Computed values

Crystal; Symmetry; System; Theory; Result
(001)-oriented tetragonal Mo2WO6 surface; P42/mnm; 4.0 Å thick; PBEsol+DMFT; electronic heat capacity coefficient γ 6.930 mJ/(mol K²)
tetragonal CoCr8; I4/mmm; -; PBEsol+DMFT; electronic heat capacity coefficient γ 49.968 mJ/(mol K²)
monoclinic PtPdLa2; P21/m; -; r2SCAN; "energy above hull 0.0 meV/atom; cohesive energy 5.48 eV/atom; states at Fermi level 0.72 per eV per atom; unenhanced Sommerfeld coefficient 6.80 mJ/(mol K²); density 9.45 g/cm³; formation energy with spin-orbit coupling -1.051 eV/atom"
(110)-oriented cubic AlCo3 surface; Fm-3m; 7.9 Å thick; PBEsol+DMFT; electronic heat capacity coefficient γ 118.92 mJ/(mol K²)